First-principles data

We ran PET-OMat-S (machine-learned potential) on Hf2TiO6 in P-3m1 and found that its conventional cell volume is 93.70 Å³ and its number of atoms in the cell is 9. We ran MACE-MPA-0 (machine-learned potential) on CaCu5-type Co$_{5}$La and found that its conventional cell volume is 87.53 Å³ and its number of atoms in the cell is 6. We ran r2SCAN+rVV10 on C3Se2Cl4 in P21/m and found that its conventional cell volume is 380.0 Å³ and its number of formula units Z is 2. When CoO2 in Pnnm is calculated with r2SCAN+U, the conventional cell volume is 50.10 Å³ and the number of formula units Z is 2. We ran SevenNet-l3i5 (machine-learned potential) on Cd$_{4}$MnS$_{5}$ in P3m1 and found that its conventional cell volume is 508.3 Å³, its number of formula units Z is 2 and its volume per atom is 25.41 Å³. When NiAl5 in I4/mcm is calculated with r²SCAN, the conventional cell volume (24 atoms) is 371.3 Å³ and the volume per atom is 15.47 Å³. When Si$_{3}$GeSn$_{2}$ in Cm is calculated with PBE, the conventional cell volume is 305.7 Å³ and the number of atoms in the cell is 12. We ran r2SCAN+U on V$_{5}$CrO$_{10}$ in P-1 and found that its conventional cell volume is 163.5 Å³ and its number of atoms in the cell is 16.